Simulation summary

Formula	Symmetry	System	Theory	Result
tetragonal InTe	#140	-	HSE06 with spin–orbit coupling	undoped a-axis Seebeck coefficient at room temperature 9 μV K⁻¹; undoped a-axis Seebeck coefficient at 600 K 1 μV K⁻¹; undoped a-axis Seebeck coefficient at 900 K -7 μV K⁻¹; thermoelectric power of the undoped crystal parallel to the c axis at room temperature -396 μV K⁻¹; thermoelectric power of the undoped crystal parallel to the c axis at 600 K -290 μV K⁻¹; thermoelectric power of the undoped crystal parallel to the c axis at 900 K -261 μV K⁻¹
RbCr5S8	C2/m	at 600 K	r2SCAN	lattice thermal conductivity κL of an individual 100 nm crystallite along the a axis 1.4 W/m-K; grain-interior phonon thermal conductivity parallel to b at 100 nm grain size 4.6 W/m-K; grain-interior phonon thermal conductivity parallel to c at 100 nm grain size 1.1 W/m-K
RbNdW2O8	#15	-	r2SCAN shifted to the HSE06 gap	RI at 589 nm (59° from the c axis) 2.06; refractive index for 589 nm light polarised at an angle of 19° to the a-axis 2.10; index of refraction along b at a wavelength of 589 nm 2.10
2H-YCuO2	-	1s core orbital of oxygen, reference: IrO2, in space group 136	r2SCAN	VBM-referenced binding energy (BE) 529.36 eV; core-level shift (CLS) -0.64 eV; initial-state CLS -2.15 eV; screening contribution to ΔEB 1.52 eV
Cs2PbSe2O8	R-3m	-	PBEsol	harmonic mean of the directional hole effective masses 2.728 m0; G_Hill 13.79 GPa; modulus of elasticity (Hill average) 36.32 GPa; c11 54.54 GPa; c12 32.12 GPa
(NH4)2Cu2P6O18·8H2O	#2	-	r2SCAN+rVV10	energy offset ΔE to the next same-spin valence band 0.24 eV; absolute energy difference between the majority- and minority-spin VBMs 0.65 eV
InAl2P2As	I-4m2	-1.2% uniaxial strain along [110]	r2SCAN	lowest zone-center optical phonon frequency (negative if imaginary) 82.94 1/cm; average lattice thermal conductivity at room temperature 31.39 W/m-K; lattice thermal conductivity perpendicular to the c axis at room temperature 36.57 W/m-K; direction-averaged lattice contribution to the thermal conductivity at room temperature with every element isotopically pure 31.48 W/m-K
Na2AuSb	Cmcm	electrons	HSE06 with spin–orbit coupling	maximum PF/τ at room temperature 6.0 ×10¹⁰ W/(m K² s); maximum PF/τ at 600 K 20 ×10¹⁰ W/(m K² s); maximum PF/τ at 900 K 40 ×10¹⁰ W/(m K² s)